DFT results

Ti₅Ge (Cmmm); r²SCAN+SOC; cell volume V (Z = 2) 197.3 Å³
La₄CuAl₃O₁₂ (C2/c); r2SCAN meta-GGA; cell volume V (Z = 4) 886.4 Å³
W₃NbGeSi₇ (Imm2); DFT (PBEsol); unit-cell volume (24 atoms) 332.1 Å³
La₅As₄O (I4); r²SCAN+rVV10; volume of the unit cell (20 atoms) 547.6 Å³